Simulation summary

Within DFT-r2SCAN, CoNiPt14 in Amm2, No. 38 is found to have a ΔE_hull of 53 meV per atom, a cohesive energy of 5.57 eV/atom, an electronic DOS g(EF) of 1.25 per eV per atom, a Sommerfeld constant without mass enhancement of 47.2 mJ/(mol K²), a density of 19.78 g/cc and a formation energy with SOC of -0.012 eV/atom.
Within DFT-r2SCAN, ScRh3C in Pm-3m is found to have a lowest zone-center optical phonon frequency (negative if imaginary) of 121.9 1/cm, an orientation-averaged linear thermal expansion coefficient αL(300 K) of 8.178 ×10⁻⁶ K⁻¹, an average Grüneisen parameter at 300 K of 2.109, a CP(T = 300 K) of 111.40 J/(mol K) and a S_298.15 of 147.85 J/(mol K).
ScGe6Te2 in R-3m was studied in r2SCAN+rVV10, harmonic, at constant volume, where its CV(298 K) from r2SCAN harmonic phonons equals 209.7 J/(mol K).
HfNiPdPt in Pmmm, No. 47 was studied in DFT-r2SCAN, where its ΔE_hull equals 28 meV per atom, its cohesive energy equals 6.04 eV/atom, its electronic DOS g(EF) equals 0.11 per eV per atom, its Sommerfeld constant without mass enhancement equals 1.08 mJ/(mol K²), its density equals 15 g/cc and its formation energy with SOC equals -0.833 eV/atom.